Calculated properties

According to r2SCAN, the MnP-type iron arsenide(1 0 0) surface (outermost layer half a plane of Fe, subsurface As) has a work function of 4.27 eV.
At the r²SCAN+rVV10 level, the Al2 I1 La2(0001) surface [P6₃/mmc, #194] (outermost layer La, subsurface Al) shows a work function of 3.11 eV.
According to PBEsol, the (110) surface of Ru3Ge7 [Im-3m] has a work function of 4.52 eV.
According to r2SCAN, the (100) surface of MnAl10 [Fd-3m] (ending in 2 Al over 4 Al) has a work function of 4.35 eV.
According to r²SCAN+rVV10, the La1 Sb1 Te1(0 0 1) surface [P4/nmm, #129] has a work function of 5.46 eV.
According to r2SCAN, the Co2 In1 Y1(1 0 1) surface [Pmma, #51] (outermost layer Co, subsurface In) has a work function of 4.18 eV.
At the r2SCAN level, the Al4 O1 Si6 Sr10(1 0 0) surface [Immm, #71] (outermost layer Al4 O1 Si6 Sr10, subsurface Al4 O1 Si6 Sr10) shows a work function of 3.20 eV.
According to HSE06, the Ca1 Ge6 Mn4(0 0 1) surface [I4̄2m, #121] (13.1 Å film) (remark: doubtful) has a work function of 5.05 eV.
At the r2SCAN level, the Ag1 Pt4 Sr1(1 0 0) surface [F4̄3m, #216] (outermost layer half a plane of Ag, subsurface 2 Pt) shows a work function of 4.59 eV.
According to r2SCAN, the Cu1 In3 Mg4(1 1 0) surface [P4/mmm, #123] has a work function of 3.98 eV.
According to r2SCAN, the Ga1 In1 Pd2(101̄1) surface [P6₃/mmc, #194] has a work function of 4.15 eV.
According to r2SCAN, the Al3 Ni1 Pd1 Rh1 Zr3(112̄0) surface [P6̄, #174] (outermost layer 2 Al, subsurface NiRhPd) has a work function of 4.27 eV.
At the r2SCAN level, the skutterudite BaRu₄Sb₁₂(1 1 0) surface (outermost layer 2 Sb, subsurface Ru₂Sb₂) shows a work function of 4.73 eV.
At the r2SCAN level, the C2 Hf1 Nb2(0 1 1) surface [Immm, #71] shows a work function of 3.55 eV.
According to PBEsol, the Ag2 Pd1(0 0 1) surface [Pnma, #62] (9.1 Å film) (remark: doubtful) has a work function of 4.69 eV.
At the r2SCAN level, the (2 1 3) face of yttrium nickel borocarbide (YNi₂B₂C) [I4/mmm, #139] (no spin) shows a work function of 3.66 eV.
At the r2SCAN level, the Al1 Au1 Sr1 Zn2(0 1 1) surface [Imm2, #44] (outermost layer Sr, subsurface Al) shows a work function of 2.33 eV.
According to r2SCAN, the Ca3 Pd7 Si4(0 0 1) surface [C2/m, #12] (outermost layer half a plane of Pd, subsurface Pd and Ca) has a work function of 3.74 eV.
According to r2SCAN, the (100) surface of Ti6MnRu5 [Immm] (no spin) has a work function of 4.52 eV.
At the r2SCAN level, the (112) surface of Fe4CoB2P [I4/mcm] shows a work function of 4.50 eV.
According to r2SCAN, the C1 Rh3 Tm1(1 1 0) surface [Pm3̄m, #221] (outermost layer TmRhC, subsurface 2 Rh) has a work function of 3.68 eV.
At the r2SCAN level, the Au1 Ca2 Zn1(0 1 1) surface [Amm2, #38] (outermost layer Ca, subsurface Zn) shows a work function of 2.54 eV.
According to r²SCAN+SOC, the C1 Hf1 Si1 Zr1(1 1 0) surface [P4/mmm, #123] (12.5 Å film) has a work function of 4.64 eV.
At the r2SCAN level, the Ga1 Li2 Mn2 Te5(2 0 1) surface [C2, #5] shows a work function of 5.50 eV.